formula & symmetry & system & functional & result \\
\hline
tetragonal CdZnSe$_2$ & P$\bar{4}$m2 & -3% axial strain along [001] at fixed cross-section & DFT-PBEsol & mean NN distance 2.475 Å; min. Zn–1NN distance 2.435 Å; d$_{max}$ from Zn to its first coordination shell 2.435 Å \\
rhombohedral HfTaVC$_2$ & R3m & with the lattice vectors of TiTaVC$_2$ & DFT-PBEsol & mean NN distance 2.102 Å; avg. NN distance at the Hf site (3 neighbors) 2.158 Å \\
CdZnTe2 & Pmn21 & (100) surface, 9.0 Å film & DFT-r2SCAN & mean NN distance 2.652 Å; slab thickness between the outermost nuclei 7.376 Å; smallest interatomic separation 2.573 Å \\
Ru3Mo & P4/mmm & on the lattice of W3Mo & DFT-PBEsol & mean NN distance 2.726 Å; avg. NN distance at the Ru site (8 neighbors) 2.726 Å \\
MgPt$_2$Al & - & thin (001)-oriented layer, thickness: approx. 10 Å, indexing: ordered cell, substitution: Cd for outermost Mg & DFT-PBEsol & mean NN distance 2.563 Å; thickness between the outermost atoms 9.010 Å; shortest interatomic distance between a substituted site and the remainder of the film 2.727 Å \\
(11$\bar{2}$0)-oriented trigonal HfOTe surface & P3m1 & 5.3 Å thick layer & DFT-PBEsol & mean NN distance 2.225 Å; slab thickness between the outermost nuclei 5.047 Å; smallest interatomic separation 1.960 Å \\
rock salt yttrium antimonide & Fm$\bar{3}$m & with the lattice vectors of LaSb & DFT-PBEsol & mean NN distance 3.226 Å; avg. NN distance at the Y site (6 neighbors) 3.226 Å \\
(100)-oriented orthorhombic IrNiSi$_2$ surface & Pmn2$_1$ & 7.0 Å thick layer & DFT-PBE & mean NN distance 2.309 Å; slab thickness between the outermost nuclei 5.116 Å; smallest interatomic separation 2.246 Å \\
rhombohedral In$_3$AlO$_6$ & R3 & [11$\bar{2}$0], [0001] shear strain component = +4.5% & DFT-PBE & mean NN distance 2.010 Å; min. In–1NN distance 2.107 Å; d$_{max}$ from In to its first coordination shell 2.358 Å \\
tetragonal ScAg$_2$ & I4/mmm & with the lattice vectors of ScCu$_2$ & DFT-PBEsol & mean NN distance 2.680 Å; avg. NN distance at the Ag site (10 neighbors) 2.695 Å \\
cubic TiZn & Pm$\bar{3}$m & with the lattice vectors of TiFe & DFT-PBEsol & mean NN distance 2.522 Å; avg. NN distance at the Zn site (8 neighbors) 2.522 Å \\
rhombohedral SrZrPd$_2$Bi$_2$ & R3m & +1% axial strain along [1$\bar{1}$00] at fixed cross-section & DFT-PBEsol & mean NN distance 2.760 Å; min. Pd–1NN distance 2.599 Å; d$_{max}$ from Pd to its first coordination shell 3.135 Å \\
body-centered cubic rubidium & - & (001) biaxial strain, ε$_∥$ = +1.6%, ε$_⊥$ = 0 & DFT-PBEsol & mean NN distance 4.878 Å; min. Rb–1NN distance 4.878 Å; d$_{max}$ from Rb to its first coordination shell 4.878 Å \\
(11$\bar{2}$0)-oriented rhombohedral Hg$_5$S$_3$Te$_2$ surface & R3m & 4.4 Å thick layer & DFT-r2SCAN & mean NN distance 2.520 Å; slab thickness between the outermost nuclei 3.114 Å; smallest interatomic separation 2.452 Å \\
hexagonal TiTaN$_2$ & P$\bar{6}$m2 & with the lattice vectors of HfTaN$_2$ & DFT-PBEsol & mean NN distance 2.222 Å; avg. NN distance at the Ti site (6 neighbors) 2.223 Å \\
molybdenum & - & +3% axial strain along [111] at fixed cross-section & DFT-PBEsol & mean NN distance 2.719 Å; min. Mo–1NN distance 2.719 Å; d$_{max}$ from Mo to its first coordination shell 2.791 Å \\